First-principles data

orthorhombic palladium diselenide (PdSe2) (Pnnm) by HSE06+D3(BJ) => electronic DOS in a window of about ±0.2 eV centered on the Fermi energy 0.400 states/eV per atom
cubic TcCa2LiH6 (Fm-3m) by DFT-HSE06 => lattice constant a 7.291 angstrom
tetragonal In2MgGeP4 (I-4), bands: hse06, direction: fastest, kelvin: 300, field: 100, length: 50 by ensemble Monte Carlo (on r2SCAN's valleys corrected by HSE06) => maximum electron drift velocity 1.47 10⁷ cm/s, field strength at which the electron drift velocity rises to 90% of its maximum 19 kV/cm, (v_peak − v_d(2E_peak))/v_peak for electrons 18 %, electron drift velocity at 100 kV/cm 0.98 10⁷ cm/s, average electron energy at 100 kV/cm 0.438 eV, mean electron velocity over the first 50 nm of travel (E = 100 kV/cm) 2.21 10⁷ cm/s
Hf3ZrIn4N8 (I4mm) by DFT-HSE06 => electronic DOS in a window of about ±0.4 eV centered on the Fermi energy 0.141 states/eV per atom
monoclinic RhNi2Se6 (C2/m) by r2SCAN+rVV10 => bulk modulus B_0 63 GPa
Al40O60 glass, Zr_Al defect, mean across sites by DFT-HSE06 (remark: this method missed its lab check; a learned potential made the glass; often inside a band) => +1 → 0 charge transition level above the valence band top, atoms fixed in the relaxed structure of charge state +1 5.68 eV, energy separation from the vertical +1 → 0 level up to the conduction band edge -0.23 eV
tetragonal FeMnSe2 (P-4m2) by r2SCAN+rVV10 => F_vib(50 K) 30 meV/atom, F_vib(100 K) 25 meV/atom, F_vib(200 K) 4 meV/atom, F_vib(298 K) -27 meV/atom, F_vib(600 K) -167 meV/atom, F_vib(1000 K) -411 meV/atom
monoclinic Cd2Ge2Sb3P (C2) by MACE-MPA-0 (machine-learned potential) => volume per atom 29.8 Å³ per atom
monoclinic RuGaO4 (P21/c) by DFT-r2SCAN => effective mass of electrons 2.50 m_e
monoclinic TcAu2Br6 (C2/c) by r2SCAN+rVV10 => formation energy from the elements -0.32 eV atom⁻¹
ScSbS3 (P21/m) by r2SCAN with spin–orbit coupling (remark: The undoped crystal's own electrons and holes change the coefficient by 10 μV/K or more up to 10¹⁸ per cm³ at 900 K, and the second set's often at heavier doping and lower temperature too. Those values hang on the gap, and on giving electrons and holes the same relaxation time. r2SCAN usually makes a gap too narrow. HSE06 gives these bands a gap of 1.31 eV) => intrinsic Seebeck coefficient along the direction of highest electrical conductivity at 600 K -431 μV K⁻¹, intrinsic Seebeck coefficient along the direction of highest electrical conductivity at 900 K -264 μV K⁻¹, 600 K undoped thermopower along the axis of second-highest σ 538 μV K⁻¹, 900 K undoped thermopower along the axis of second-highest σ 395 μV K⁻¹, intrinsic Seebeck coefficient along the least conductive principal axis at 600 K 644 μV K⁻¹, intrinsic Seebeck coefficient along the least conductive principal axis at 900 K 466 μV K⁻¹
Co2Ni5 (C2/c) by DFT-r2SCAN => density 9.23 g/cm^3, cohesive energy per atom 4.66 eV atom⁻¹, DOS(E_F) 1.10 per eV per atom